| Compound | Symmetry | Theory | Conventional cell volume (Z = 2) [Å³] |
|---|---|---|---|
| BaCu2InSn | I-4m2 | DFT-HSE06 | 241.7 |